DFT results

With DFT-r2SCAN, we obtain for InAl₄As₄Sb (space group R3m) an average volume per atom of 25.2 A^3/atom.